| Formula | Space group | Theory | Result |
|---|---|---|---|
| MgTi₂Rh₃ | P4/mmm, no. 123 | GGA-PBEsol | (ρλ)_ab 11.17 10⁻¹⁶ Ω m²; ρλ along the c-axis 48.65 10⁻¹⁶ Ω m²; Poisson's ratio from the Hill-averaged bulk and shear moduli 0.318; polycrystalline longitudinal elastic wave velocity vl 5.593 km s⁻¹; speed of sound (shear waves, polycrystal) 2.891 km s⁻¹; Debye temperature from elastic constants 394.6 K |
| ZrSiP₂ | Pm, no. 6 | r2SCAN meta-GGA | single-crystal elastic constant C44 81.9 GPa; single-crystal elastic constant C55 90.1 GPa; single-crystal elastic constant C66 112 GPa; single-crystal elastic constant C15 -11.9 GPa; single-crystal elastic constant C25 -7.6 GPa; single-crystal elastic constant C35 -17.0 GPa |